Computed values

| crystal | functional | remark | result |
|---|---|---|---|
| ZrSi(001) on a NbSe2(0001) substrate | r²SCAN+rVV10 | - | work of separation 1.52 J/m²; shortest distance across 2.52 Å; contact potential -2.14 eV |
| Au(111)/Si-terminated La2SiO5(010) interface | r²SCAN+rVV10 | this method failed a lab check: a work of adhesion's change between two substrates | work of separation 0.68 J/m²; work of adhesion (at most twice the metal's surface energy) 0.68 J/m²; contact angle 116 degrees |
| TiAl3(001) on a Zr3Al3C5(0001) substrate | r²SCAN+rVV10 | - | work of separation 2.81 J/m²; shortest distance across 2.62 Å; contact potential 1.52 eV |
| In4Se3(010) on an As2S3(010) substrate | r²SCAN+rVV10 | - | work of separation 0.179 J/m²; shortest distance across 3.05 Å; interface dipole 0.423 eV |
| LuRh2(111) on a ZrB2(10-11) substrate | r²SCAN+rVV10 | - | work of separation 4.23 J/m²; shortest distance across 2.12 Å; contact potential 1.10 eV |
| YPt3(111) on a MgO(100) substrate, coincidence cell 2 | r²SCAN+rVV10 | this method failed a lab check: work of separation | work of separation 1.11 J/m² |
| hexagonal MoTe2(0001) on a MgSiAs2(100) substrate | r²SCAN+rVV10 | - | work of separation 0.38 J/m²; shortest distance across 3.10 Å; interface dipole -0.19 eV |
| Cu2ZnSnS4(001) on a BaSnF6(10-10) substrate | r²SCAN+rVV10 | - | work of separation 0.34 J/m²; shortest distance across 2.13 Å; interface dipole 0.72 eV |